## AlBN2 (space group No. 187)
LDA results
unit cell volume: 51.72 Å³
number of atoms in the cell: 4

## CsSc3HfS6 (space group P21/m)
r2SCAN results
unit cell volume: 541.0 Å³
number of atoms in the cell: 22